Al2 C4 Mg1 N8 (R-3m), (02-21)-oriented surface | r2SCAN+rVV10 | surface energy per unit area 0.73 J/m2
ReO3-type tungsten trioxide | DFT-HSE06 | electronic contribution to the dielectric constant 6.75 | index of refraction (n) 2.60 | birefringence δ 0.000 | sub-bandgap reflectance 0.197 | clamped-ion polarisability 8.59 Å³ per formula unit; vs observed: WO3 (P21/c): electronic permittivity = 5 (300 K), refractive index = 2.3, size of the birefringence = 0.42 (single crystal, 298 K, maximum birefringence, modified Chaulnes method)
molybdenum trioxide (C2/c) | DFT-r2SCAN | density ρ 4.01 g/cm³ | E_coh per atom 5.57 eV per atom; vs observed: MoO3 (rhombic, Pnma): density = 4.7 g/cm³, cohesive energy = 5.5367 eV per atom (0 K)
Eu1 Ga2 I6 (R3) | r2SCAN+rVV10 | saturation magnetisation μ_0M_s 0.22 T
As3 La1 Li6 (R-3m), temperature: 900, bands: hse06, carriers: electrons, doping: 19 | strained cells' levels (r2SCAN, without spin-orbit coupling) | conduction-band deformation potential 2.6 eV
C1 Mn2 Tc1 (Cmcm) | DFT-r2SCAN | max. atomic moment 2.64 Bohr magnetons | saturation magnetisation μ_0M_s 0.00 T | absolute value of the spin polarization at E_F 0.00 % | energy advantage of parallel spin alignment over the best alternative arrangement -224.1 meV per magnetic atom
Na2Dy2B2TeO10 (P21/c), at 600 K | DFT-r2SCAN | third-order anharmonic force in classically sampled thermal configurations as a percent of the harmonic force 20 | Γ_4ph as a percentage of Γ_total for heat-carrying phonons 16 | 100 × κ_C/(κ_P + κ_C) 28
Co3 O14 P4 (P2_1/c) | r2SCAN+U | energy separation to the next valence band of the same spin 0.51 eV
Al1 La5 Se8 (I-4), neutral La vacancy (site 2 of 2), cell size N_atoms = 28 | DFT-PBEsol | mean outward relaxation of the nearest neighbours around the defect 0.141 Å | max. displacement of host atoms 0.900 Å
W2CoPt (Pmmm), on the lattice of W2IrPt | LAK | mean density of states in a window of roughly ±0.2 eV centred on E_F 0.623 states/eV per atom | mean Fermi speed 4.423 10⁵ m/s | near-E_F spin polarization -10.24 % | largest on-site spin moment 1.741 Bohr magnetons
I7 Nb3 Te1 (P3m1), F substituting for I, 3d site at (0.83, 0.17, 0.74) | DFT-HSE06 | (+/0) charge transition level above the VBM 0.20 eV | (+/0) charge transition level below the CBM 0.96 eV
Cl1 Cu1 Se2 (P2_1/c) | r2SCAN+rVV10 shifted to the HSE06 gap | 589 nm refractive index for polarization 38° off the c-axis 2.97 | index of refraction along b at a wavelength of 589 nm 3.53 | principal refractive index at 589 nm (11° from a) 4.31
Tl4I3Br (P2/c) | r2SCAN+rVV10 | convex hull distance ΔE_hull 28 meV per atom | E_coh per atom 2.66 eV per atom | density ρ 6.55 g/cm³ | formation energy with SOC -0.669 eV per atom
Rb1 Zn13 (Fm-3c) | DFT-r2SCAN | C11 168 GPa | C12 28.8 GPa | C44 55.4 GPa
Ag1 O4 Sc1 Sn1 (I-4) | vdW-DF3-opt1 | calculated band gap E_g 1.17 eV
Cl6 Nb1 Rb2 (Fm-3m) | r2SCAN+rVV10 | heat of formation -2.01 eV per atom; vs observed: formation enthalpy = -1619 kJ/mol